Q: What does r²SCAN+rVV10 give for La2Hf2O7 (110) (Fd-3m) with a TbZn (110) (Pm-3m) overlayer (remark: this method failed a lab check: work of separation)?
A: The work of separation is 1.00 J/m².

Q: What does r²SCAN+U+rVV10 give for Fe2TlKBr8 in #2?
A: The magnetic moment is 0.00 μB per atom.